Simulation summary

Ca2VO3 [P-3m1, No. 164] by G₀W₀@HSE06 => smallest same-spin direct gap from G0W0 on top of HSE06 3.96 eV, CBM exchange splitting (G0W0, HSE06 starting point) 0.00 eV, G₀W₀(HSE06) fundamental gap 3.93 eV, exchange splitting of the valence band maximum from G0W0 on top of HSE06 0.00 eV
SrV2O5 [Pmmn] by G₀W₀@HSE06 => smallest same-spin direct gap from G0W0 on top of HSE06 4.01 eV, CBM exchange splitting (G0W0, HSE06 starting point) 0.00 eV, G₀W₀(HSE06) fundamental gap 3.96 eV, exchange splitting of the valence band maximum from G0W0 on top of HSE06 0.00 eV